DFT results

SrSbAs (No. 8), 121Sb Mössbauer spectrum by r2SCAN+rVV10 → average isomer shift relative to InSb -0.96 mm/s
Zr3Pd4Sb4 (Pm), 121Sb Mössbauer spectrum by r²SCAN → average isomer shift relative to InSb 1.75 mm/s
Tl₅SbO₅ (No. 36), 121Sb Mössbauer spectrum by r²SCAN → average isomer shift relative to InSb 7.25 mm/s
TiNbSi2Sb2 (P4mm), 121Sb Mössbauer spectrum by r²SCAN → average isomer shift relative to InSb 0.26 mm/s
Ba₂RhIr₃Sb₄ (No. 115), 121Sb Mössbauer spectrum by r²SCAN → average isomer shift relative to InSb 1.51 mm/s
Hf₂ZnSb₃ (No. 115), 121Sb Mössbauer spectrum by r²SCAN → average isomer shift relative to InSb 0.77 mm/s
La₄Sb₂AsS (No. 10), 121Sb Mössbauer spectrum by r2SCAN+rVV10 → average isomer shift relative to InSb 1.10 mm/s